CsTlCl2 (space group Fm-3m, no. 225)
functional: G0W0 with the Bethe-Salpeter equation (from r²SCAN)
energy of the lowest direct exciton by G0W0 and the Bethe-Salpeter equation: 5.78 eV
computed binding energy of the exciton that the optical gap counts: 0.67 eV

BaCdS2 (space group Pnma)
functional: G0W0 with the Wannier-Mott model (from r²SCAN)
energy of the lowest direct exciton by G0W0 and the Bethe-Salpeter equation: 2.91 eV